DFT results

At the MACE-MPA-0 (machine-learned potential) level, Sn7Te (space group Fm-3m) shows a volume of the unit cell (32 atoms) of 891.0 Å³.
According to HSEsol+SOC, IrPtCuGa (space group F$\bar{4}$3m, cubic) has a volume of the conventional unit cell (Z = 4) of 212.0 Å³.